Simulation summary

When Ga2TaSe5 (P1) is calculated with r2SCAN+rVV10, the maximum local moment m_max is 0.40 μB, the net magnetization is 0.00 T and the energy change from FM to the most stable non-FM ordering is -38 meV per magnetic atom.
When RbMnRhCl6 (P312, no. 149) is calculated with r2SCAN+U+rVV10, the V/N is 28 Å³ per atom.